Simulation summary

According to r2SCAN, tetragonal LaAu2Ga2 (space group P4/nmm, no. 129) has a volume of 20.8 Å³ per atom.